DFT results

Task: estimate the r2SCAN+rVV10 result for Bi4Se5 (space group C2/m, no. 12).
Answer: unit cell volume 531.4 Å³ and number of atoms in the cell 18

Task: estimate the MS1 result for AlYScMg (space group F-43m, no. 216).
Answer: unit cell volume (16 atoms) 366.5 Å³ and volume per atom 22.91 Å³